{"formula": "Cd3Se2Te", "sg": "C222", "xc": "Stillinger-Weber (force field)", "unit-cell volume (Z = 4) [Å³]": 712.6, "volume per atom [Å³]": 29.69}
{"formula": "GaCuSSe", "sg": "Aem2", "xc": "PBE", "unit-cell volume (32 atoms) [Å³]": 678.8}
{"formula": "ThTe2Br2", "sg": "C2/m", "xc": "r²SCAN+rVV10", "unit-cell volume (20 atoms) [Å³]": 708.4, "volume per atom [Å³]": 35.42}
{"formula": "HfTiB4", "sg": "P6/mmm", "xc": "PET-OMAD-S (machine-learned potential)", "unit-cell volume [Å³]": 54.39, "number of atoms in the cell": 6, "volume per atom [Å³]": 9.066}
{"formula": "Pd3NiTi2ZrAs4", "sg": "Pm", "xc": "r2SCAN", "unit-cell volume (11 atoms) [Å³]": 183.9, "volume per atom [Å³]": 16.72}
{"formula": "SrH4As2O8", "sg": "P-1", "xc": "PBE", "unit-cell volume [Å³]": 371.4, "number of formula units Z": 2}
{"formula": "MgSnB2O6", "sg": "R-3", "xc": "r²SCAN+rVV10", "unit-cell volume (hexagonal axes, Z = 3) [Å³]": 284.4, "volume per atom [Å³]": 9.480}
{"formula": "CuNi", "sg": "Pm-3m", "xc": "PBEsol", "unit-cell volume (Z = 1) [Å³]": 21.68, "volume per atom [Å³]": 10.84}
{"formula": "TiPtCa2O6", "sg": "P2_1/c", "xc": "r2SCAN", "unit-cell volume [Å³]": 227.0, "number of atoms in the cell": 20}
{"formula": "Ga2GeSiO7", "sg": "Cm", "xc": "PBEsol", "unit-cell volume (22 atoms) [Å³]": 242.6}
{"formula": "Co3Mn", "sg": "Pm-3m", "xc": "PBEsol", "unit-cell volume [Å³]": 40.64, "number of atoms in the cell": 4}
{"formula": "MgAl2Si2", "sg": "P-3m1", "xc": "r²SCAN+rVV10", "unit-cell volume (5 atoms) [Å³]": 94.90}
{"formula": "Cu4Cr", "sg": "I4/m", "xc": "SevenNet-l3i5 (machine-learned potential)", "unit-cell volume (Z = 2) [Å³]": 122.5, "volume per atom [Å³]": 12.25}
{"formula": "Hf5GeN8", "sg": "R-3m", "xc": "mBEEF", "unit-cell volume (hexagonal axes) [Å³]": 526.2, "number of formula units Z": 3}
{"formula": "orthorhombic ZnGeN2", "sg": "Pna21", "xc": "MACE-MPA-0 (machine-learned potential)", "unit-cell volume [Å³]": 189.5, "number of formula units Z": 4, "volume per atom [Å³]": 11.84}
{"formula": "Ga2Cd2O5", "sg": "R3m", "xc": "MACE-MPA-0+D3(BJ) (machine-learned potential)", "unit-cell volume (hexagonal axes) [Å³]": 347.3, "number of formula units Z": 3, "volume per atom [Å³]": 12.86}
{"formula": "Sc5N4P", "sg": "I4/m", "xc": "PBE", "unit-cell volume (20 atoms) [Å³]": 259.8, "volume per atom [Å³]": 12.99}
{"formula": "RhCa3Sr", "sg": "P-1", "xc": "r2SCAN", "unit-cell volume [Å³]": 360.0, "number of atoms in the cell": 10}
{"formula": "Al6Ag2Ni3Co", "sg": "I4mm", "xc": "MACE-MPA-0 (machine-learned potential)", "unit-cell volume (24 atoms) [Å³]": 320.3}
{"formula": "KMg2Cd2P3", "sg": "R-3m", "xc": "PET-OMat-S (machine-learned potential)", "unit-cell volume (hexagonal axes) [Å³]": 582.4, "number of atoms in the cell": 24}
{"formula": "RhEr2B6", "sg": "Pbam", "xc": "r2SCAN", "unit-cell volume (36 atoms) [Å³]": 377.3, "volume per atom [Å³]": 10.48}
{"formula": "FeB-type titanium monosilicide", "xc": "PBEsol", "unit-cell volume (Z = 4) [Å³]": 116.0, "volume per atom [Å³]": 14.50}
{"formula": "Bi2Gd2S3O3", "sg": "Cm", "xc": "PBEsol", "unit-cell volume (Z = 2) [Å³]": 437.4}
{"formula": "tungstia", "sg": "P-42_1m", "xc": "TM", "unit-cell volume (Z = 4) [Å³]": 227.6}
{"formula": "AgAuCaSiGe", "sg": "C222_1", "xc": "r²SCAN+D3(BJ)", "unit-cell volume (20 atoms) [Å³]": 383.7, "volume per atom [Å³]": 19.19}
{"formula": "A15 GaMo3", "sg": "Pm-3n", "xc": "r2SCAN", "unit-cell volume [Å³]": 120.5, "number of formula units Z": 2}
{"formula": "Ir2Ni", "sg": "P-3m1", "xc": "LDA", "unit-cell volume (3 atoms) [Å³]": 38.10}
{"formula": "Na2FeTeO6", "sg": "P-1", "xc": "PBE", "unit-cell volume (Z = 2) [Å³]": 225.8}
{"formula": "MgZrPdAl", "sg": "F-43m", "xc": "PET-OMat-S (machine-learned potential)", "unit-cell volume [Å³]": 290.0, "number of formula units Z": 4}
{"formula": "AgLuSSe", "sg": "C2/m", "xc": "r2SCAN", "unit-cell volume [Å³]": 384.9, "number of formula units Z": 4}
{"formula": "TiZrSr2O6", "sg": "Fm-3m", "xc": "LAK", "unit-cell volume [Å³]": 533.5, "number of formula units Z": 4, "volume per atom [Å³]": 13.34}
{"formula": "InSb4Te7", "sg": "P-3m1", "xc": "r²SCAN+rVV10", "unit-cell volume (12 atoms) [Å³]": 386.2}